Calculations on MnAl2Ge (Cmcm, #63) with r²SCAN, Reuss's bound at 300 K yield a Reuss bulk modulus at 300 K by r2SCAN of 84.6 GPa. Calculations on α-Ba2ZrF8 with r²SCAN, Reuss's bound at 300 K yield a Reuss bulk modulus at 300 K by r2SCAN of 45.7 GPa.